Computed values

Ir3Fe (Pm-3m) by r²SCAN -> single-crystal elastic constant C11 447 GPa, single-crystal elastic constant C12 236 GPa, single-crystal elastic constant C44 217 GPa
CrO2F2 (P21/c), electrons by HSE06 + spin-orbit coupling (remark: The electrons are so heavy that they may hop rather than move in bands, which the calculation assumes) -> maximum power factor divided by relaxation time at 300 K 11 ×10¹⁰ W/(m K² s), maximum power factor divided by relaxation time at 900 K 10 ×10¹⁰ W/(m K² s)
ordered Ba0.5Sr0.5O (P-3m1), 2/2 superlattice by HSE06 -> Voigt–Reuss–Hill shear modulus 37.01 GPa, VRH Young's modulus 96.31 GPa, Poisson's ratio from the Hill-averaged bulk and shear moduli 0.301, vL (polycrystal) 4.763 km s⁻¹, transverse wave speed cT in a polycrystalline solid 2.541 km s⁻¹, Debye temperature from elastic constants 318.9 K
a-TiBiNbOx (Ti:Bi:Nb = 51:40:9) by r2SCAN+rVV10 (remark: a learned potential made the glass) -> mass per unit volume 6.36 g/cm³